At the r²SCAN+rVV10 level, Ag3Cl8 (space group C2/m, no. 12) shows a transport spin polarization of -97 %.

According to r²SCAN, CaAu2 (space group Imma, no. 74) has a total magnetic moment per atom of 0.0 μB per atom.

According to r²SCAN, the (20-21) surface of TiP-type HfAs (space group P63/mmc) has a surface formation energy of 1.3 J/m².

At the r²SCAN level, Sr3Mg7Pd4 (space group C2/m, no. 12) shows a volume of 23 Å³/atom.

According to r²SCAN, PdInGa4 (space group I4/mcm, no. 140) has a calculated E_gap of 0.0 eV.

At the r²SCAN level, the (10-12) surface of 1T-lithium titanium disulfide (space group P-3m1, no. 164) (outermost layer S, subsurface LiTi) shows a WF of 4.0 eV.

According to r²SCAN+U+rVV10, MnPdCl6 (space group P-31m, no. 162) has a mean atoms-in-molecules (AIM) charge on Mn of 1.45 e, a mean atoms-in-molecules (AIM) charge on Pd of 1.02 e and a mean atoms-in-molecules (AIM) charge on Cl of -0.41 e.

According to r²SCAN, Y2Ru3Sn5 (space group Ibam, no. 72) has a real permittivity ε′ at 633 nm of 11 and an ε″(633 nm) of 19.

At the LDA level, GaPS2Se2 (space group C2) shows a calculated Eg^dir of 1.884 eV.

According to r²SCAN+rVV10, W2B(001) on a Sr4As2O(001) substrate (remark: this method failed a lab check: work of separation) has an ideal work of separation of 1.33 J/m².

According to r²SCAN, Ti3GeN (space group Cmcm, no. 63) has a plasma energy ħω_p of 3.3 eV, an rms electron speed at EF of 0.34 ×10⁶ m/s, an Allen–Dynes logarithmically averaged phonon energy of 28 meV, a λ-weighted rms phonon frequency √⟨ω²⟩ of 34 meV, a λ⟨ω²⟩ of 370 meV² and a median phonon energy weighted by α²F(ω)/ω of 30 meV.

According to r²SCAN+U+rVV10, Ag3MoBr6Cl2 (space group C2/m, no. 12) has a magnitude of CQ(Cl) of 31.3 MHz and a highest zero-field quadrupole resonance frequency of the Cl nuclei of 16.5 MHz.

At the r²SCAN level, BaSrCuO3 (space group Imm2, no. 44) shows an energy offset ΔE to the next same-spin valence band of 0.77 eV.

According to r²SCAN, CaLaGe2 (space group Amm2) has a ħω_p of 2.75 eV, a r.m.s. Fermi speed of 3.35 ×10⁵ m/s, a figure of merit ρ0λ of 23.7 ×10⁻¹⁶ Ω m², a lowest Drude plasma frequency of 2.07 eV, a ħω_p (max) of 3.67 eV and a resistivity–mean free path product along the best axis of 14.8 ×10⁻¹⁶ Ω m².

At the r²SCAN level, PtRuCuAl3 (space group Pmm2) shows an electron-phonon resistivity at 300 K of 22 μΩ·cm.

At the r²SCAN level, LaMnSi2 (space group Cmcm, no. 63) (remark: metallic, and in good metals electrons carry most of the heat) shows an electronic contribution to the thermal conductivity (WF law, PBEsol, 300 K) of 2.8 W/(m·K), a K/G of 1.37, a longitudinal acoustic velocity of 5.63 km s⁻¹, a transverse speed of sound of 3.42 km s⁻¹, a mean sound speed of 3.78 km s⁻¹, a ΘD of 417 K and an amorphous limit of the lattice thermal conductivity of 0.95 W/(m·K).

At the r²SCAN level, SrCa2Ga6 (space group P6/mmm, no. 191) shows a volume of 24 Å³/atom.

At the r²SCAN with HSE06's shift level, amorphous Ge40S34Se26 (remark: a learned potential made the glass; this method failed a lab check: Tauc gap, between like materials) shows a calculated optical band gap (Tauc) of 1.597 eV.

According to HSE, Ba2YHfO6 (space group Fm-3m, no. 225) has a calculated E_gap of 0.0 eV.

At the r²SCAN level, BaCaAu2 (space group P4/mmm, no. 123) shows an electronic density of states at the Fermi level N(EF) of 0.65 per eV per atom.

According to r²SCAN, FeRh2Al3 (space group P4/mmm, no. 123) has a ΔEf of -0.8 eV atom⁻¹.

At the HSE06 with spin–orbit coupling level, electron carriers in zircon-type yttrium arsenate (space group I4_1/amd, no. 141) shows a thermopower S with 1e+18 carriers/cm³ at 600 K of -487 μV/K, a thermopower S with 1e+19 carriers/cm³ at 600 K of -291 μV/K and a thermopower S with 1e+20 carriers/cm³ at 600 K of -120 μV/K.

According to r²SCAN, Ba2Sr3Zn7 (space group P-62m, no. 189) has a volume of 30 Å³/atom.

According to r²SCAN, Heusler Fe2CrGa (space group Fm-3m) has a C_abs/V of a small sphere in water (400–700 nm) of 12 μm²/μm³ and a C_abs/V of a small sphere in water (700–1350 nm) of 4.3 μm²/μm³.

According to r²SCAN+rVV10, the (100) surface of Ag2CuVTe4 (space group P-42m, no. 111) (outermost layer half a layer of Ag, subsurface 2 Te) has an onset of empty surface states below the bulk CB edge of 0.13 eV and a direction-averaged surface stress (tensile positive) of 0.2 N/m.

According to r²SCAN with HSE06 band edges, the F_{Se} defect in CuZn2AlSe4 (space group I-42m, no. 121) (in the growth that favours it most) has a ΔEf(q = +1) with the Fermi energy at the VBM of 1.09 eV, a ΔEf(q = 0) with the Fermi energy at the VBM of 3.17 eV and a ΔEf(q = -1) with the Fermi energy at the VBM of 4.38 eV.

At the HSE06 with spin–orbit coupling level, holes in BiMgVO5 (space group P21/c) shows a thermopower S with 1e+18 carriers/cm³ at 900 K of 820 μV/K, a thermopower S with 1e+19 carriers/cm³ at 900 K of 622 μV/K, a thermopower S with 1e+20 carriers/cm³ at 900 K of 423 μV/K and a thermopower S with 1e+21 carriers/cm³ at 900 K of 221 μV/K.

According to r²SCAN+U, Co2P2O7 (cobalt pyrophosphate) (space group C2/c, no. 15) has an electron effective mass me* along the b direction of 16 m_e and an effective electron mass in the a direction of 23 m_e.

According to r²SCAN, the (101) surface of Zr4NiZn (space group I422, no. 97) (no spin) has a surface formation energy of 1.7 J/m².

At the r²SCAN level, non-crystalline B33W67 (remark: a learned potential made the glass) shows a harmonic cV at 500 K of 0.182 kJ/(kg K) and a harmonic cV at 600 K of 0.186 kJ/(kg K).

According to r²SCAN with spin–orbit coupling, TaFeNiAl (space group F-43m, no. 216) has a m_orb(Fe) for M ∥ a of 0.018 μB and a m_orb(Ni) for M ∥ a of 0.055 μB.

According to r²SCAN with spin–orbit coupling, electron carriers in Cu3PSe4 (copper selenophosphate) (space group I-42m, no. 121) (remark: The undoped crystal's own electrons and holes change the coefficient by 10 μV/K or more up to 10¹⁸ per cm³ at 300 K, up to 10¹⁹ at 600 K and up to 10²⁰ at 900 K, and the second set's often at heavier doping and lower temperature too. Those values hang on the gap, and on giving electrons and holes the same relaxation time. r2SCAN usually makes a gap too narrow. HSE06 gives these bands a gap of 0.89 eV) has a thermopower S with 1e+18 carriers/cm³ at room temperature of -415 μV/K, a thermopower S with 1e+19 carriers/cm³ at room temperature of -243 μV/K, a thermopower S with 1e+20 carriers/cm³ at room temperature of -90 μV/K and a thermopower S with 1e+21 carriers/cm³ at room temperature of -32 μV/K.